First-principles data

Calculations on Ga3BP4 (space group P-43m) with PET-OMat-S (machine-learned potential) yield a cell volume of 146.0 Å³ and a number of atoms in the cell of 8.
With r2SCAN, we obtain for Ni2ZrB2 (space group I4/mmm) a unit-cell volume (Z = 2) of 102.9 Å³.